DFT results

formula; space group; functional; result
CsSrBiO3; P3; r2SCAN meta-GGA; cell volume V (12 atoms) 272.0 Å³
BiAs3O6; P2_12_12_1; r2SCAN meta-GGA; cell volume V (40 atoms) 655.6 Å³
Pt5Ge4; I4/m; GGA-PBEsol; "cell volume V 314.3 Å³; number of atoms in the cell 18"
La2GaAlSi4; Amm2; HSE06 hybrid DFT; "cell volume V 325.5 Å³; number of formula units Z 2"